Computed values

Crystal, Space group, System, Method, Remark, Result
Na2MgGeO4, C2221, (110) facet, RPBE, -, ΔE_H (RPBE) 0.85 eV
Fe2Co2NiAl5, R-3m, "(11-20) facet, slab: large", RPBE, -, ΔE_H (RPBE) -0.61 eV
SrNiGe, Pnma, (001) facet, RPBE, -, ΔE_H (RPBE) -0.08 eV; CO adsorption energy (RPBE) -0.733 eV; energy of adsorption of H minus that of CO using the Hammer–Hansen–Nørskov revised PBE (RPBE) functional 0.65 eV
Ti4GeN2, Cmcm, "(001) facet, slab: large", RPBE, -, ΔE_H (RPBE) -1.20 eV
ScMnPt2, P4/mmm, (111) facet, RPBE, -, ΔE_H (RPBE) -0.24 eV
Li3IrPd4Cd4In4, Fm-3m, (110) facet, RPBE, relaxed again to a volume 8% larger than its try's, ΔE_H (RPBE) -0.62 eV; CH3 adsorption energy (RPBE) 0.76 eV; energy of adsorption of H minus that of CH3 using the Hammer–Hansen–Nørskov revised PBE (RPBE) functional -1.37 eV
W4Ni2C, Fd-3m, (111) facet, RPBE, -, ΔE_H (RPBE) -0.75 eV
TaMoAu, C2/m, "(001) facet, slab: large", RPBE, -, ΔE_H (RPBE) 0.24 eV